Simulation summary

DFT (r2SCAN) run on SrInAlO4 in P2_1/m finished: formation enthalpy = -2.71 eV atom⁻¹
hybrid DFT (HSE06) run on Mo2CrTiN4 in P-3m1 finished: formation enthalpy = -0.60 eV atom⁻¹
r²SCAN+rVV10 run on nickel monotelluride in R-3m finished: formation enthalpy = -0.18 eV atom⁻¹ [measured: NiTe (hexagonal, P63/mmc): formation enthalpy = -35.6 kJ/mol, or -0.184 eV/atom (298 K)]
hybrid DFT (HSE06) run on cubic Y2O3 in Ia-3 finished: formation enthalpy = -3.72 eV atom⁻¹ [measured: formation enthalpy = -1900 kJ/mol, or -3.9 eV/atom (298 K)]
hybrid DFT (HSE06) run on TiAl in P4/mmm (remark: doubtful: it includes the strain energy of another functional's geometry) finished: formation enthalpy = -0.11 eV atom⁻¹ [measured: TiAl (γ, P4/mmm): formation enthalpy = -75.32 kJ/mol, or -0.3903 eV/atom (300 K)]
r²SCAN+rVV10 run on V2Te3 in C2/m finished: formation enthalpy = -0.43 eV atom⁻¹
DFT (r2SCAN) run on TiFe6Al6 in Immm finished: formation enthalpy = -0.29 eV atom⁻¹
DFT (r2SCAN) run on Rb2Am3O6 in C2/m finished: formation enthalpy = -2.70 eV atom⁻¹
DFT-LDA run on tetragonal perovskite barium titanium oxide finished: formation enthalpy = -3.51 eV atom⁻¹ [measured: formation enthalpy = -1659.8 kJ/mol (298 K)]
DFT (r2SCAN) run on ZrMn6GaSn5 in P-6m2 finished: formation enthalpy = -0.16 eV atom⁻¹
DFT (r2SCAN) run on Sr6ZrO8 in Fm-3m finished: formation enthalpy = -3.16 eV atom⁻¹
DFT-LDA run on Ca2InSbO6 in C2/m (remark: doubtful: it includes the strain energy of another functional's geometry) finished: formation enthalpy = -2.57 eV atom⁻¹